Calculated properties

When rhombohedral Fe17Y2 (R-3m) is calculated with PBEsol+DMFT, the electronic specific heat coefficient is 306.3 mJ/(mol K²).
We ran PBEsol+DMFT on monoclinic In6NP2Ti6 (C2/m) and found that its electronic specific heat coefficient is 20.67 mJ/(mol K²).